Computed values

Ga₄GeSb₂Te [I4̄2m], gallium-site chromium, defect formation energy minimized over growth conditions / r²SCAN+rVV10 with HSE06 band edges / ΔEf(q = +1) with the Fermi energy at the VBM 1.91 eV / ΔEf(q = 0) with the Fermi energy at the VBM 1.65 eV / ΔEf(q = -1) with the Fermi energy at the VBM 2.10 eV / ΔEf(q = -2) with the Fermi energy at the VBM 3.09 eV
CoPd₄ [I4/m], NSP calculation / DFT-PBEsol / calculated Eg 0.0 eV